Calculated properties

## Bi3 O14 Ta3 Zn2 [R-3m]
DFT (r2SCAN) results
average Bader volume of Bi: 17.2 Å^3
average Bader volume of Zn: 10.2 Å^3
average Bader volume of Ta: 8.9 Å^3
average Bader volume of O: 13.1 Å^3

## Dy1 Ge2 Ni2 [I4/mmm]
DFT (r2SCAN) results
average Bader volume of Dy: 16.2 Å^3
average Bader volume of Ni: 13.7 Å^3
average Bader volume of Ge: 17.7 Å^3

## Ag4 Cl7 Rb1 [Immm]
r2SCAN+rVV10 results
average Bader volume of Rb: 28.9 Å^3
average Bader volume of Ag: 16.9 Å^3
average Bader volume of Cl: 26.9 Å^3

## Cu3 Rb1 Se2 [P-3m1]
r2SCAN+rVV10 results
average Bader volume of Rb: 28.2 Å^3
average Bader volume of Cu: 19.4 Å^3
average Bader volume of Se: 35.1 Å^3

## As4 Rh7 Sc3 [C2/m]
DFT (r2SCAN) results
average Bader volume of Sc: 10.8 Å^3
average Bader volume of Rh: 17.3 Å^3
average Bader volume of As: 16.8 Å^3

## ordered Ba1.5Ca0.5Zn [P4mm]
DFT (r2SCAN) results
average Bader volume of Ba: 41.1 Å^3
average Bader volume of Ca: 27.9 Å^3
average Bader volume of Zn: 44.9 Å^3

## K2NpSnO6 [Fm-3m]
r2SCAN+U results
average Bader volume of K: 16.8 Å^3
average Bader volume of Np: 13.7 Å^3
average Bader volume of Sn: 9.9 Å^3
average Bader volume of O: 14.0 Å^3

## C9H7FO [P-1]
r2SCAN+rVV10 results
average Bader volume of C: 9.4 Å^3
average Bader volume of H: 6.4 Å^3
average Bader volume of O: 18.8 Å^3
average Bader volume of F: 16.2 Å^3

## Ga10 Ni1 Y2 [I4/mmm]
DFT (r2SCAN) results
average Bader volume of Y: 17.3 Å^3
average Bader volume of Ni: 14.3 Å^3
average Bader volume of Ga: 18.7 Å^3

## Mn4 Pd5 Pt1 [C2/m]
DFT (r2SCAN) results
average Bader volume of Mn: 11.0 Å^3
average Bader volume of Pd: 16.9 Å^3
average Bader volume of Pt: 19.4 Å^3

## Ag1 O6 Pm3 [P-1]
DFT (r2SCAN) results
average Bader volume of Ag: 16.1 Å^3
average Bader volume of Pm: 15.9 Å^3
average Bader volume of O: 13.9 Å^3

## Sr2CuAu3Sb4 [P-4m2]
r2SCAN+rVV10 results
average Bader volume of Sr: 20.2 Å^3
average Bader volume of Cu: 16.9 Å^3
average Bader volume of Au: 26.8 Å^3
average Bader volume of Sb: 27.3 Å^3

## Eu1 I4 Mn1 [P2/m]
r2SCAN+U+rVV10 results
average Bader volume of Eu: 21.6 Å^3
average Bader volume of Mn: 14.2 Å^3
average Bader volume of I: 48.5 Å^3

## C2H9ClFeN3O3S [P-1]
r2SCAN+rVV10 results
average Bader volume of Cl: 33.2 Å^3

## Ta3Mo [Pmma]
DFT (r2SCAN) results
average Bader volume of Ta: 17.1 Å^3
average Bader volume of Mo: 18.2 Å^3

## ordered SrIn1.5Al0.5 [P3m1]
DFT (r2SCAN) results
average Bader volume of Sr: 20.5 Å^3
average Bader volume of In: 34.5 Å^3
average Bader volume of Al: 27.4 Å^3

## La2NiPt [P21/m]
DFT (r2SCAN) results
average Bader volume of La: 22.9 Å^3
average Bader volume of Ni: 21.7 Å^3
average Bader volume of Pt: 28.9 Å^3

## Ta3 W5 [P4/mmm]
DFT (r2SCAN) results
average Bader volume of Ta: 14.6 Å^3
average Bader volume of W: 17.8 Å^3

## La1 Te4 Y3 [Cmmm]
r2SCAN+rVV10 results
average Bader volume of La: 24.1 Å^3
average Bader volume of Y: 17.5 Å^3
average Bader volume of Te: 41.0 Å^3

## Ag4 Ga2 Zn1 [Immm]
DFT (r2SCAN) results
average Bader volume of Ag: 17.9 Å^3
average Bader volume of Zn: 14.5 Å^3
average Bader volume of Ga: 15.9 Å^3

## Al9 Fe3 La2 [C2/c]
DFT (r2SCAN) results
average Bader volume of La: 21.7 Å^3
average Bader volume of Fe: 21.8 Å^3
average Bader volume of Al: 15.1 Å^3

## C5 Hf6 [C2/m]
DFT (r2SCAN) results
average Bader volume of Hf: 13.2 Å^3
average Bader volume of C: 14.2 Å^3

## 2H-TaSe2 [P63/mmc]
r2SCAN+rVV10 results
average Bader volume of Ta: 13.9 Å^3
average Bader volume of Se: 26.7 Å^3

## S3 Sc2 [R-3c]
DFT (r2SCAN) results
average Bader volume of Sc: 10.2 Å^3
average Bader volume of S: 28.5 Å^3